DFT results

GGA-PBEsol predicts that half-Heusler NiSbY has a unit cell volume of 246.7 Å³ and a number of formula units Z of 4. mBEEF predicts that L10 CoFe has a unit cell volume (2 atoms) of 22.71 Å³. HSE06 gives PdPt2Y (Cmmm, no. 65) a unit cell volume of 137.0 Å³ and a number of atoms in the cell of 8. GGA-PBEsol gives Sr2NiF6 (P-3m1) a unit cell volume (Z = 1) of 111.8 Å³ and a volume per atom of 12.43 Å³. r2SCAN+D3(BJ) gives SSb2Te2 (P2/m, no. 10) a unit cell volume (10 atoms) of 299.9 Å³ and a volume per atom of 29.99 Å³. rVV10 gives Zr3PtS4Se2Te2 (P1) a unit cell volume (12 atoms) of 302.3 Å³ and a volume per atom of 25.19 Å³. r²SCAN gives Tm10Pb4C3 (I4/mmm) a unit cell volume (Z = 2) of 795.3 Å³. r²SCAN gives BIn3P3Sb (P3m1, no. 156) a unit cell volume of 194.5 Å³ and a number of formula units Z of 1. GGA-PBE predicts that Fe5V2 (P6/mmm, no. 191) has a unit cell volume (Z = 1) of 81.48 Å³. r2SCAN+rVV10 predicts that C2Hf3MoSi2 (P3m1, no. 156) has a unit cell volume of 116.7 Å³, a number of formula units Z of 1 and a volume per atom of 14.59 Å³. optB88-vdW gives Au (I4/mmm, no. 139) a unit cell volume (2 atoms) of 36.32 Å³ and a volume per atom of 18.16 Å³. rigid-ion Morse (force field) predicts that O2Ti (P4_2/nmc, no. 137) (remark: doubtful: it relaxed to a cell whose proportions differ from the given one's by over 8%) has a unit cell volume (Z = 2) of 69.22 Å³.